First-principles data

| Formula | Space group | Functional | Result |
|---|---|---|---|
| Pd₂Pt₈Zn | C2/m | r2SCAN meta-GGA | n(Pd 4d) per atom summed over filled states 9.3; occupied Pd 4d band centre relative to E_F -2.78 eV; n(Pt 5d) per atom summed over filled states 9.0; occupied Pt 5d band centre relative to E_F -3.32 eV; n(Zn 3d) per atom summed over filled states 10; occupied Zn 3d band centre relative to E_F -7.20 eV |
| La₂Pt₄Ga₃Si | P4̄m2 | r2SCAN meta-GGA | n(La 5d) per atom summed over filled states 2.1; occupied La 5d band centre relative to E_F -2.82 eV; n(La 4f) per atom summed over filled states 0.2; occupied La 4f band centre relative to E_F -2.08 eV; n(Pt 5d) per atom summed over filled states 8.9; occupied Pt 5d band centre relative to E_F -3.73 eV |
| CsNa₂LiH₄ | Cmcm | r2SCAN meta-GGA | n(Cs 5p) per atom summed over filled states 6.0; DOS-weighted average of E − E_VBM over occupied Cs 5p states -8.02 eV; n(H 1s) per atom summed over filled states 1.6; DOS-weighted average of E − E_VBM over occupied H 1s states -0.98 eV |
| Sc₅InGe₂ | I4/mcm | r2SCAN meta-GGA | n(Sc 3d) per atom summed over filled states 1.8; occupied Sc 3d band centre relative to E_F -1.57 eV; n(In 5s) per atom summed over filled states 1.3; occupied In 5s band centre relative to E_F -5.87 eV; n(In 5p) per atom summed over filled states 3.0; occupied In 5p band centre relative to E_F -1.67 eV |
| SrInSn₄ | F4̄3m | r2SCAN meta-GGA | n(In 5s) per atom summed over filled states 1.7; occupied In 5s band centre relative to E_F -4.49 eV; n(In 5p) per atom summed over filled states 1.5; occupied In 5p band centre relative to E_F -3.07 eV; n(Sn 5s) per atom summed over filled states 1.6; occupied Sn 5s band centre relative to E_F -6.83 eV |
| PrCdTl | P6₃/mmc | r2SCAN meta-GGA | n(Tl 6p) per atom summed over filled states 2.8; occupied Tl 6p band centre relative to E_F -1.82 eV |
| LaAg₄Al | F4̄3m | r2SCAN meta-GGA | n(Al 3p) per atom summed over filled states 2.6; DOS-weighted average of E − E_VBM over occupied Al 3p states -1.87 eV |
| Y₃Pt₄In₄ | Immm | r2SCAN meta-GGA | n(Y 4d) per atom summed over filled states 2.0; occupied Y 4d band centre relative to E_F -2.69 eV; n(Pt 5d) per atom summed over filled states 9.0; occupied Pt 5d band centre relative to E_F -3.42 eV; n(In 5s) per atom summed over filled states 1.1; occupied In 5s band centre relative to E_F -6.06 eV |
| Cs₂Pt(IO₃)₆ | R3̄ | r2SCAN meta-GGA | n(Cs 5p) per atom summed over filled states 6.0; DOS-weighted average of E − E_VBM over occupied Cs 5p states -5.65 eV; n(Pt 5d) per atom summed over filled states 7.6; DOS-weighted average of E − E_VBM over occupied Pt 5d states -3.31 eV; n(I 5p) per atom summed over filled states 2.3; DOS-weighted average of E − E_VBM over occupied I 5p states -5.13 eV |
| BaPdNpTe₃ | P2₁/m | r²SCAN+rVV10 | n(Ba 5p) per atom summed over filled states 6.0; occupied Ba 5p band centre relative to E_F -13.65 eV; n(Pd 4d) per atom summed over filled states 9.4; occupied Pd 4d band centre relative to E_F -2.60 eV; n(Np 6d) per atom summed over filled states 2.1; n(Np 5f) per atom summed over filled states 4.2 |
| Mg₂PdAl | P6₃/mmc | r2SCAN meta-GGA | n(Pd 4d) per atom summed over filled states 9.5; occupied Pd 4d band centre relative to E_F -3.74 eV; n(Al 3p) per atom summed over filled states 2.9; occupied Al 3p band centre relative to E_F -2.60 eV |
| Rh4Sb3As | Pm | r2SCAN meta-GGA | n(Rh 4d) per atom summed over filled states 8.4; occupied Rh 4d band centre relative to E_F -3.07 eV; n(Sb 5s) per atom summed over filled states 1.6; occupied Sb 5s band centre relative to E_F -10.47 eV; n(Sb 5p) per atom summed over filled states 3.1; occupied Sb 5p band centre relative to E_F -4.49 eV |
| RbHg(OCN)₃ | Pnma | r2SCAN meta-GGA | n(O 2p) per atom summed over filled states 4.6; DOS-weighted average of E − E_VBM over occupied O 2p states -4.35 eV; n(N 2p) per atom summed over filled states 4.0; DOS-weighted average of E − E_VBM over occupied N 2p states -2.78 eV |
| Ni₂AgGa₂ | P4/mbm | r2SCAN meta-GGA | n(Ga 4p) per atom summed over filled states 2.5; occupied Ga 4p band centre relative to E_F -4.11 eV |
| C10H14Cl2MnN2O2 | P-1 | r²SCAN+rVV10 | n(C 2p) per atom summed over filled states 2.7; DOS-weighted average of E − E_VBM over occupied C 2p states -5.78 eV; n(O 2p) per atom summed over filled states 5.1; DOS-weighted average of E − E_VBM over occupied O 2p states -6.08 eV; n(Cl 3p) per atom summed over filled states 5.7; DOS-weighted average of E − E_VBM over occupied Cl 3p states -2.87 eV |
| YMnSiN | P4/nmm | r2SCAN meta-GGA | n(N 2p) per atom summed over filled states 4.2; occupied N 2p band centre relative to E_F -4.28 eV |
| TiNbGeC | P6̄m2 | r2SCAN meta-GGA | n(Ge 4p) per atom summed over filled states 2.8; occupied Ge 4p band centre relative to E_F -3.39 eV; n(C 2p) per atom summed over filled states 3.3; occupied C 2p band centre relative to E_F -4.23 eV |
| YCrOTe₂ | C2/m | r2SCAN meta-GGA | n(Te 5s) per atom summed over filled states 1.8; occupied Te 5s band centre relative to E_F -11.47 eV; n(Te 5p) per atom summed over filled states 4.5; occupied Te 5p band centre relative to E_F -3.00 eV |
| LiV₂Se₄ | C2/m | r2SCAN meta-GGA | n(V 3d) per atom summed over filled states 3.7; occupied V 3d band centre relative to E_F -2.07 eV; n(Se 4p) per atom summed over filled states 4.6; occupied Se 4p band centre relative to E_F -3.08 eV |
| Rb₂GeTe₃ | C2/m | r²SCAN+rVV10 | n(Rb 4p) per atom summed over filled states 6.0; DOS-weighted average of E − E_VBM over occupied Rb 4p states -10.94 eV; n(Ge 4s) per atom summed over filled states 1.4; DOS-weighted average of E − E_VBM over occupied Ge 4s states -9.11 eV; n(Ge 4p) per atom summed over filled states 2.5; n(Te 5s) per atom summed over filled states 1.8 |
| Y₄CoPd₃ | P4/mmm | r2SCAN meta-GGA | n(Y 4d) per atom summed over filled states 2.1; occupied Y 4d band centre relative to E_F -2.26 eV; n(Co 3d) per atom summed over filled states 7.8; occupied Co 3d band centre relative to E_F -1.94 eV; n(Pd 4d) per atom summed over filled states 9.3; occupied Pd 4d band centre relative to E_F -3.45 eV |
| AgZnAl2 | P2/m | r2SCAN meta-GGA | n(Ag 4d) per atom summed over filled states 9.8; occupied Ag 4d band centre relative to E_F -5.92 eV; n(Zn 3d) per atom summed over filled states 9.9; occupied Zn 3d band centre relative to E_F -7.96 eV; n(Al 3p) per atom summed over filled states 2.5; occupied Al 3p band centre relative to E_F -4.23 eV |
| CdC₂H₃PO₃·H₂O | Pmn2₁ | r²SCAN+rVV10 | n(Cd 4d) per atom summed over filled states 10; DOS-weighted average of E − E_VBM over occupied Cd 4d states -6.11 eV; n(H 1s) per atom summed over filled states 0.6; DOS-weighted average of E − E_VBM over occupied H 1s states -5.61 eV; n(C 2p) per atom summed over filled states 3.2; DOS-weighted average of E − E_VBM over occupied C 2p states -3.41 eV |
| Mn₆GaAl | P4/mmm | r2SCAN meta-GGA | n(Al 3p) per atom summed over filled states 2.8; occupied Al 3p band centre relative to E_F -3.24 eV |
| Li2PuMo2O10 | P-1 | r²SCAN+U | n(O 2p) per atom summed over filled states 4.6; DOS-weighted average of E − E_VBM over occupied O 2p states -2.00 eV |
| LaAg6Zn6 | Immm | r2SCAN meta-GGA | n(Zn 3d) per atom summed over filled states 10; occupied Zn 3d band centre relative to E_F -7.63 eV |
| CsC2O2 | C2/m | r2SCAN meta-GGA | n(Cs 5p) per atom summed over filled states 6.0; DOS-weighted average of E − E_VBM over occupied Cs 5p states -7.87 eV; n(C 2p) per atom summed over filled states 2.2; DOS-weighted average of E − E_VBM over occupied C 2p states -6.30 eV; n(O 2p) per atom summed over filled states 4.8; DOS-weighted average of E − E_VBM over occupied O 2p states -4.28 eV |
| Ca₃Ge₃Si | C2/m | r2SCAN meta-GGA | n(Ge 4s) per atom summed over filled states 1.6; occupied Ge 4s band centre relative to E_F -8.61 eV; n(Ge 4p) per atom summed over filled states 3.4; occupied Ge 4p band centre relative to E_F -2.86 eV; n(Si 3p) per atom summed over filled states 3.0; occupied Si 3p band centre relative to E_F -4.02 eV |
| Ag₁₄GaSn | Amm2 | r2SCAN meta-GGA | n(Sn 5s) per atom summed over filled states 1.6; occupied Sn 5s band centre relative to E_F -7.53 eV; n(Sn 5p) per atom summed over filled states 3.0; occupied Sn 5p band centre relative to E_F -3.74 eV |
| Rb₂MnSe₂ | Ibam | r²SCAN+rVV10 | n(Rb 4p) per atom summed over filled states 6.0; DOS-weighted average of E − E_VBM over occupied Rb 4p states -10.97 eV; n(Mn 3d) per atom summed over filled states 5.4; DOS-weighted average of E − E_VBM over occupied Mn 3d states -2.24 eV; n(Se 4p) per atom summed over filled states 5.2; DOS-weighted average of E − E_VBM over occupied Se 4p states -1.66 eV |
| Tl₂CeBr₆ | R3̄ | r²SCAN+rVV10 | n(Br 4p) per atom summed over filled states 5.3; DOS-weighted average of E − E_VBM over occupied Br 4p states -1.25 eV |
| La2MgCoSb | P4/mmm | r²SCAN+rVV10 | n(La 5d) per atom summed over filled states 2.4; occupied La 5d band centre relative to E_F -2.21 eV; n(La 4f) per atom summed over filled states 0.3; occupied La 4f band centre relative to E_F -1.30 eV; n(Co 3d) per atom summed over filled states 8.0; occupied Co 3d band centre relative to E_F -1.83 eV |